{"compound": "Ba2IrZn6", "space_group": "P-3m1", "method": "LDA+SOC", "conventional cell volume [Å³]": 181.0, "number of atoms in the cell": 9, "volume per atom [Å³]": 20.11}
{"compound": "Cs3Sc2As3", "space_group": "No. 11", "method": "r2SCAN+rVV10", "unit cell volume [Å³]": 574.6, "number of atoms in the cell": 16}
{"compound": "TaNbVN3", "space_group": "No. 156", "method": "rev-vdW-DF2", "cell volume V (6 atoms) [Å³]": 61.00}
{"compound": "Ga5P3As2", "space_group": "Cm", "method": "GFN1-xTB (tight binding)", "volume of the conventional unit cell [Å³]": 460.3, "number of formula units Z": 2}
{"compound": "Sc2Ni2Pb", "space_group": "No. 71", "method": "PET-OMat-S (machine-learned potential)", "conventional cell volume (10 atoms) [Å³]": 179.2, "volume per atom [Å³]": 17.92}
{"compound": "YVO3", "space_group": "No. 62", "method": "r2SCAN+U", "unit cell volume (Z = 4) [Å³]": 224.4, "volume per atom [Å³]": 11.22}
{"compound": "InGa5Sb6", "space_group": "No. 146", "method": "PBEsol+D3", "unit cell volume (hexagonal axes) [Å³]": 1043, "number of atoms in the cell": 36, "volume per atom [Å³]": 28.96}
{"compound": "Y12Cu5Al", "space_group": "No. 71", "method": "r2SCAN", "cell volume V (36 atoms) [Å³]": 925.6}
{"compound": "CoPd5Si3", "space_group": "No. 38", "method": "PBEsol", "cell volume V [Å³]": 240.7, "number of formula units Z": 2}
{"compound": "Ti2TaVC2", "space_group": "No. 8", "method": "MS-PBEl", "cell volume V [Å³]": 154.1, "number of formula units Z": 2}
{"compound": "Y2PtPdBi2", "space_group": "No. 160", "method": "PET-OMat-S (machine-learned potential)", "unit-cell volume (hexagonal axes) [Å³]": 459.6, "number of atoms in the cell": 18}
{"compound": "K2ZnS2O6", "space_group": "No. 166", "method": "SevenNet-0 (machine-learned potential)", "cell volume V (hexagonal axes, Z = 3) [Å³]": 469.5, "volume per atom [Å³]": 14.23}
{"compound": "HfAu4Si", "space_group": "No. 65", "method": "PBEsol", "conventional cell volume (12 atoms) [Å³]": 208.4}
{"compound": "La3Rh2O7", "space_group": "No. 36", "method": "r2SCAN", "cell volume V [Å³]": 664.8, "number of atoms in the cell": 48}
{"compound": "CoWOF6", "space_group": "No. 36", "method": "PBE", "conventional cell volume (Z = 4) [Å³]": 525.6, "volume per atom [Å³]": 14.60}
{"compound": "InAl3Sb2As2", "space_group": "No. 38", "method": "PBE+D4", "unit-cell volume [Å³]": 436.9, "number of formula units Z": 2}
{"compound": "NaTi2TaC2O2", "space_group": "No. 166", "method": "r2SCAN", "unit cell volume (hexagonal axes, 24 atoms) [Å³]": 255.4, "volume per atom [Å³]": 10.64}
{"compound": "α-zinc diphosphide", "space_group": "No. 96", "method": "r2SCAN", "cell volume V (Z = 8) [Å³]": 471.4}
{"compound": "GaAlSb2", "space_group": "No. 115", "method": "r2SCAN+rVV10", "unit-cell volume [Å³]": 115.4, "number of atoms in the cell": 4}
{"compound": "Chevrel-phase Mo6TlSe8", "method": "PBEsol", "volume of the unit cell (hexagonal axes) [Å³]": 938.0, "number of formula units Z": 3}
{"compound": "TaW3Ru2", "space_group": "No. 35", "method": "r2SCAN", "cell volume [Å³]": 186.1, "number of formula units Z": 2}
{"compound": "dimolybdenum carbide (Mo2C)", "space_group": "No. 58", "method": "PET-MAD-S 1.6 (machine-learned potential)", "unit cell volume (6 atoms) [Å³]": 74.50}
{"compound": "Ba2SrCa7Zn2", "space_group": "I4mm", "method": "BEEF-vdW", "cell volume V [Å³]": 985.4, "number of formula units Z": 2}
{"compound": "Li2Cu2ZnTe3", "space_group": "P63mc", "method": "r2SCAN", "volume of the unit cell [Å³]": 341.4, "number of formula units Z": 2, "volume per atom [Å³]": 21.34}